{"compound": "a-ZrO2/Cu3Mg interface", "method": "r²SCAN", "remark": "a learned potential made the glass; this method failed a lab check: effective work function on HfO₂", "effective gate work function φ_m,eff [eV]": 3.588}
{"compound": "Sc3Au3Sb4", "space_group": "I-43d", "method": "r²SCAN", "mean atomic volume [A^3/atom]": 22.4}
{"compound": "C13HF9N2", "space_group": "P-1", "method": "r2SCAN+rVV10", "a-axis electron effective mass [m_e]": 12}
{"compound": "MnCu3", "space_group": "Pm-3m", "method": "r²SCAN", "Mn RMS displacement per axis at 298 K [Å]": 0.080, "Cu RMS displacement per axis at 298 K [Å]": 0.087}
{"compound": "Cu2AuSi", "space_group": "Pnma, #62", "method": "r²SCAN", "average Bader charge of Cu [e]": 0.13, "average Bader charge of Au [e]": -0.64, "average Bader charge of Si [e]": 0.38}
{"compound": "ordered ZnS0.25Se0.5Te0.25", "space_group": "Pmm2, #25", "system": "+3.6% shear deformation between [100] and [010]", "method": "PBEsol", "min. optical phonon freq. at Γ (imag. as negative) [cm⁻¹]": 49.61}
{"compound": "AgPdRhO4", "space_group": "Imma", "system": "(001) surface, ending in Ag over 2 O, from the bulk band edges", "method": "r²SCAN", "surface ionisation energy [eV]": 5.29}
{"compound": "Zn2InGaO5", "space_group": "P63/mmc", "system": "at 600 K", "method": "r²SCAN", "phonon frequency below which 50% of the heat is carried for a grain size of 100 nm [cm⁻¹]": 97, "phonon frequency below which 90% of the heat is carried for a grain size of 100 nm [cm⁻¹]": 214}
{"compound": "MgCoBO4", "space_group": "Pnma", "method": "r2SCAN+U", "bulk modulus K [GPa]": 190}
{"compound": "ErRhIn", "space_group": "P-62m, #189", "method": "r²SCAN", "ρλ along the worst axis [×10⁻¹⁶ Ω m²]": 25.3}
{"compound": "LaTaVGe2", "space_group": "I-4m2, #119", "method": "r²SCAN", "remark": "The state that began with all its spins parallel has lost its moments, and lies 21 meV per spin above this order in r2SCAN, which is far less than parallel spins do in the model. So its spins don't follow the model, and none of these values can be relied on", "Curie-Weiss temperature θ_CW [K]": -147}
{"compound": "Ca2SbO2Se2", "space_group": "C2/m", "method": "r²SCAN", "interband part of Im ε(ω) at a photon energy of 0.5 eV": 0.00, "interband part of Im ε(ω) at a photon energy of 0.75 eV": 0.00, "interband part of Im ε(ω) at a photon energy of 1 eV": 0.00, "interband part of Im ε(ω) at a photon energy of 1.25 eV": 0.00, "interband part of Im ε(ω) at a photon energy of 1.5 eV": 0.01, "interband part of Im ε(ω) at a photon energy of 2 eV": 2.1}
{"compound": "Li2Pd3Zn", "space_group": "P4/mmm, #123", "method": "MACE-MPA-0 (machine-learned potential)", "formation energy per atom [eV/atom]": -0.50}
{"compound": "Au (111) [Fm-3m]/ScNbO4 (010) [P2/c] interface", "method": "r2SCAN+rVV10", "shortest interatomic distance across the interface [Å]": 2.51, "potential step due to the interface dipole [eV]": 0.57}
{"compound": "YCu5Al7", "space_group": "Imm2, #44", "method": "r²SCAN", "average Bader charge of Y [e]": 1.51, "average Bader charge of Cu [e]": -1.29, "average Bader charge of Al [e]": 0.71}
{"compound": "PbO (100) [Pbcm]/MoS2 (0001) [P63/mmc] heterointerface", "method": "r2SCAN+rVV10 with HSE06 band edges", "VBO (PbO − MoS2) [eV]": -0.0545, "CBO (PbO − MoS2) [eV]": 1.40}
{"compound": "YAlO3", "space_group": "Imma, #74", "method": "r2SCAN with spin–orbit coupling", "r2SCAN+SOC band gap [eV]": 4.95}
{"compound": "wurtzite AlAs", "space_group": "P63mc", "lab value": "AlAs (F-43m): cohesive energy = 178.9 kcal/mol, or 3.879 eV per atom; AlAs (cubic, F-43m): density = 3.76 g/cm³ (300 K)", "method": "r²SCAN", "ρ [g/cm3]": 3.70, "E_hull (compound itself excluded from the hull) [meV atom⁻¹]": 6, "E_coh per atom [eV/atom]": 3.85}
{"compound": "La3CrS6", "space_group": "Pnnm, #58", "method": "r²SCAN", "electron m* (∥ c) [m_e]": 0.41, "electron effective mass along b [m_e]": 0.69, "a-axis electron effective mass [m_e]": 0.76}
{"compound": "Ba3InCl3F6", "space_group": "P63/m, #176", "method": "r²SCAN", "energy separation ΔE to the next valence band [eV]": 0.04}
{"compound": "CaNiRhP2", "space_group": "I-4m2", "method": "r²SCAN", "N(E_F) [per eV per atom]": 0.53}
{"compound": "Mn2RhTe6", "space_group": "P-31m", "method": "r2SCAN+rVV10", "sliding energy barrier [meV/Å²]": 5.15, "interlayer slip barrier (harder-to-shear interface if there are two) [meV/Å²]": 5.15}
{"compound": "YIn2GaN4", "space_group": "P-42m, #111", "method": "PET-OMat-S (machine-learned potential)", "min. optical phonon freq. at Γ (imag. as negative) [cm⁻¹]": 116.7}
{"compound": "TaNi4B2", "space_group": "Cmmm, #65", "method": "r²SCAN", "ratio of absorption cross-section to particle volume for a small sphere suspended in water at wavelengths of 400 to 700 nm [μm²/μm³]": 16, "ratio of absorption cross-section to particle volume for a small sphere suspended in water at wavelengths of 700 to 1350 nm [μm²/μm³]": 4.2}